formula & symmetry & method & result \\
\hline
SrLaPTe & R3m & HSE06+D3 & unit cell volume (hexagonal axes, 12 atoms) 366.0 Å³ \\
Hf$_{7}$CrZn$_{4}$N$_{4}$ & Cm & MACE-MPA-0 (machine-learned potential) & unit cell volume (Z = 2) 484.5 Å³ \\
Pb3Zn2Se2Te3 & R3m & HSE06 & unit cell volume (hexagonal axes) 1068 Å³; number of atoms in the cell 30; volume per atom 35.59 Å³ \\
RuPS$_{3}$ & C2/m & r2SCAN+rVV10 & volume of the unit cell (Z = 4) 364.8 Å³ \\
CaPd3B & P4mm & HSEsol & cell volume 75.80 Å³; number of atoms in the cell 5 \\
wurtzite magnesium oxide & - & BEEF-vdW & cell volume 48.98 Å³; number of formula units Z 2 \\
Hg$_{3}$O & P3$_{1}$21 & r2SCAN+rVV10 & unit-cell volume 239.6 Å³; number of atoms in the cell 12 \\
LiPtAl2 & Fm-3m & HISS & unit cell volume 218.9 Å³; number of formula units Z 4; volume per atom 13.68 Å³ \\
CsZnSb$_{2}$ & P4/nmm & PBE & cell volume V (Z = 2) 283.9 Å³; volume per atom 35.49 Å³ \\
KRbVF$_{6}$ & F-43m & PET-OMat-S (machine-learned potential) & unit cell volume (Z = 4) 775.1 Å³ \\
Li$_{2}$SbTe & Amm2 & HSE06 & unit cell volume 195.5 Å³; number of atoms in the cell 8 \\
KWSbO$_{6}$ & P-1 & r2SCAN & volume of the unit cell 247.3 Å³; number of atoms in the cell 18 \\